With r²SCAN+U, we obtain for Na2Ni2FeO6 [C2/m] a mean electron effective mass of 14.00 m_e. Calculations on RbCO [I4/mmm] with r²SCAN yield a mean electron effective mass of 0.62 m_e. With r²SCAN, we obtain for B2 Br5 Cl1 [Pm] a mean electron effective mass of 2.51 m_e. With LDA, we obtain for Ag1 C6 F5 [Cmcm] (strained +2.25% in shear between [001] and [100]) a mean electron effective mass of 1.43 m_e. Calculations on Y₂NiCoO₆ (yttrium nickel cobalt oxide) [R3̄] with r²SCAN+U yield a mean electron effective mass of 1.30 m_e. With r²SCAN+rVV10, we obtain for Cm(NO3)(SO4)·3H2O [P21/m] a mean electron effective mass of 5.60 m_e. With LDA, we obtain for K3Tl2InO6 [C2/m] a mean electron effective mass of 0.29 m_e. With r²SCAN, we obtain for Cu1 Ga2 Ge1 O6 [P1] a mean electron effective mass of 4.00 m_e. Calculations on Rb₅Te₃ (rubidium telluride) [I4/m] with r²SCAN+rVV10 yield a mean electron effective mass of 0.32 m_e. Calculations on Al1 As1 P1 Tl1 [R3m] with r²SCAN yield a mean electron effective mass of 0.05 m_e. Calculations on Gd4N2S3 [C2/m] with r²SCAN yield a mean electron effective mass of 1.10 m_e. Calculations on NiCrV₄O₁₂ (nickel chromium vanadium oxide) [P1] with r²SCAN+U yield a mean electron effective mass of 8.30 m_e.